Within r2SCAN, half-Heusler LiCdP in F-43m is found to have an atomic volume of 18.8 Å³ per atom.
chalcopyrite AgGaTe2 was studied in r2SCAN+rVV10, where its E_f equals -0.30 eV/atom. Measurements on it find a formation enthalpy of -119.6 kJ/mol (298 K, EMF).